Calculated properties

Ga₄BP₅ in I4̄m2 by LAK -> volume of the unit cell 380.7 Å³, number of atoms in the cell 20
Sc5GaN6 in P4/mmm by r2SCAN -> volume of the unit cell (12 atoms) 134.3 Å³